DFT results

Q: What does r²SCAN give for CaGe2Zn (space group P21/m)?
A: The spectral reflectance R(λ) at 450 nm is 48 %, the spectral reflectance R(λ) at 550 nm is 46 %, the spectral reflectance R(λ) at 633 nm is 48 % and the spectral reflectance R(λ) at 650 nm is 48 %.

Q: What does r²SCAN give for InLa6Sn (space group P4/mmm)?
A: The spectral reflectance R(λ) at 450 nm is 58 %, the spectral reflectance R(λ) at 550 nm is 62 %, the spectral reflectance R(λ) at 633 nm is 65 % and the spectral reflectance R(λ) at 650 nm is 65 %.

Q: What does r²SCAN give for Al2CuLaZn (space group Imm2)?
A: The spectral reflectance R(λ) at 450 nm is 55 %, the spectral reflectance R(λ) at 550 nm is 56 %, the spectral reflectance R(λ) at 633 nm is 56 % and the spectral reflectance R(λ) at 650 nm is 55 %.

Task: estimate the r²SCAN result for LuIrSn (space group P-62m).
Answer: spectral reflectance R(λ) at 450 nm 49 %, spectral reflectance R(λ) at 550 nm 40 %, spectral reflectance R(λ) at 633 nm 35 % and spectral reflectance R(λ) at 650 nm 36 %

Task: estimate the r²SCAN result for CaCo2Ga9 (space group P6/mmm).
Answer: spectral reflectance R(λ) at 450 nm 58 %, spectral reflectance R(λ) at 550 nm 61 %, spectral reflectance R(λ) at 633 nm 60 % and spectral reflectance R(λ) at 650 nm 60 %

Q: What does r²SCAN give for Rh3ScY2 (space group P4/mmm)?
A: The spectral reflectance R(λ) at 450 nm is 30 %, the spectral reflectance R(λ) at 550 nm is 45 %, the spectral reflectance R(λ) at 633 nm is 54 % and the spectral reflectance R(λ) at 650 nm is 56 %.

Task: estimate the r²SCAN result for AlIn2Ir2NiZr3 (space group Amm2).
Answer: spectral reflectance R(λ) at 450 nm 52 %, spectral reflectance R(λ) at 550 nm 53 %, spectral reflectance R(λ) at 633 nm 53 % and spectral reflectance R(λ) at 650 nm 54 %

Task: estimate the r²SCAN result for Al2Pd2Sr (space group I4/mmm).
Answer: spectral reflectance R(λ) at 450 nm 62 %, spectral reflectance R(λ) at 550 nm 80 %, spectral reflectance R(λ) at 633 nm 83 % and spectral reflectance R(λ) at 650 nm 84 %